First-principles data

compound & space group & theory & result \\
\hline
gamma-AlTi & - & r²SCAN & volume of the conventional unit cell 32.11 Å³; number of formula units Z 1 \\
NaLiB2O4 & R3 & r2SCAN+rVV10 & volume of the conventional unit cell (hexagonal axes) 689.0 Å³; number of atoms in the cell 72 \\
Y$_5$Sb$_3$ & P6$_3$/mcm & GGA-PBE & cell volume (Z = 2) 442.7 Å³; volume per atom 27.67 Å³ \\
ordered Rb$_{0.5}$Na$_{0.5}$ZnSb & P$\bar{3}$m1 & PET-OMat-S (machine-learned potential) & cell volume (6 atoms) 183.9 Å³ \\
Co$_4$PrB$_4$ & P4$_2$/n & r²SCAN & volume of the unit cell (Z = 2) 187.2 Å³ \\
RuMg$_2$Y$_2$ & I4/mmm & GGA-PBE & cell volume (10 atoms) 240.5 Å³; volume per atom 24.05 Å³ \\
Ca3YAu4Li4 & Cm & GGA-PBEsol & volume of the conventional unit cell 503.1 Å³; number of formula units Z 2 \\
MgLi$_5$ & P$\bar{6}$m2 & PET-OMAD-S (machine-learned potential) & cell volume 123.6 Å³; number of formula units Z 1 \\
InZrCo$_2$ & Fm$\bar{3}$m & r²SCAN & unit cell volume (16 atoms) 249.9 Å³; volume per atom 15.62 Å³ \\
HBO2 & P212121 & r2SCAN+rVV10 & conventional cell volume (Z = 4) 110.1 Å³; volume per atom 6.880 Å³ \\
CoNiYO$_4$ & P2$_1$/m & r2SCAN+U & volume of the conventional unit cell 604.8 Å³; number of atoms in the cell 56 \\
double perovskite WMgBa$_2$O$_6$ & - & PET-MAD-S 1.6 (machine-learned potential) & cell volume V 532.8 Å³; number of atoms in the cell 40; volume per atom 13.32 Å³ \\
AlAu$_2$Ag$_2$ & C2/m & EAM (force field) & volume of the conventional unit cell (10 atoms) 167.9 Å³; volume per atom 16.79 Å³ \\
Mg$_3$GeN & Pm$\bar{3}$m & GGA-PBEsol & unit-cell volume 76.21 Å³; number of formula units Z 1; volume per atom 15.24 Å³ \\
Ni$_6$CoPt & R$\bar{3}$m & GGA-PBEsol & volume of the unit cell (hexagonal axes) 267.6 Å³; number of atoms in the cell 24 \\
BiSeBr & P63mc & vdW-DF-cx & unit cell volume 187.6 Å³; number of atoms in the cell 6 \\
ordered Rb$_{0.5}$Li$_{0.5}$F & C2/c & r²SCAN & unit cell volume 497.6 Å³; number of atoms in the cell 32; volume per atom 15.55 Å³ \\
CdZnS2 & Cm & Stillinger-Weber (force field) & volume of the conventional unit cell 355.1 Å³; number of formula units Z 4; volume per atom 22.19 Å³ \\
PdLiCsF$_6$ & P312 & PET-OMAD-S (machine-learned potential) & volume of the conventional unit cell (9 atoms) 156.7 Å³ \\
Al$_6$NiRu$_3$ & Amm2 & GGA-PBEsol & unit cell volume 265.6 Å³; number of formula units Z 2 \\
Dy$_2$O$_5$C & Cmcm & r²SCAN & volume of the unit cell (Z = 4) 385.3 Å³ \\
IrRuNi2Si2 & P4mm & PET-OMat-S (machine-learned potential) & volume of the conventional unit cell (Z = 1) 74.96 Å³; volume per atom 12.49 Å³ \\
CuAg$_2$Co$_2$ & C2/m & r²SCAN & volume of the unit cell (10 atoms) 137.6 Å³; volume per atom 13.76 Å³ \\
Cd$_4$SeTe$_3$ & Pm & SevenNet-l3i5 (machine-learned potential) & unit cell volume 278.7 Å³; number of formula units Z 1; volume per atom 34.84 Å³ \\
HfY$_2$S$_5$ & Pnma & r2SCAN+rVV10 & unit cell volume (Z = 4) 640.6 Å³; volume per atom 20.02 Å³ \\
AcAgSeO6 & P312 & r²SCAN & unit cell volume (9 atoms) 126.9 Å³ \\
ZnBiPTe & R$\bar{3}$m & rev-vdW-DF2 & cell volume (hexagonal axes) 626.5 Å³; number of atoms in the cell 24; volume per atom 26.10 Å³ \\
Pb$_3$Cu$_2$Se$_2$Te$_3$ & R3m & r2SCAN+rVV10 & volume of the conventional unit cell (hexagonal axes, Z = 3) 779.3 Å³; volume per atom 25.98 Å³ \\
CrInBa$_3$O$_6$ & R$\bar{3}$c & r²SCAN & unit cell volume (hexagonal axes, Z = 6) 1032 Å³ \\
Mo$_{26}$Sb & Im$\bar{3}$m & LDA & volume of the unit cell (54 atoms) 820.8 Å³ \\
W$_2$PbSnZn$_2$O$_{12}$ & P$\bar{3}$ & r²SCAN & volume of the conventional unit cell (18 atoms) 206.4 Å³ \\
AlBeTa$_4$ & I422 & r2SCAN+rVV10 & volume of the conventional unit cell 190.1 Å³; number of formula units Z 2 \\